formula & space group & theory & E_above_hull [meV per atom] & crystal binding energy relative to isolated atoms [eV per atom] & theoretical density [g cm⁻³] & formation energy per atom including spin-orbit coupling [eV per atom] \\
\hline
AuYBaSe3 & C2/m, #12 & r2SCAN+rVV10 & 88 & 4.76 & 6.75 & -1.672 \\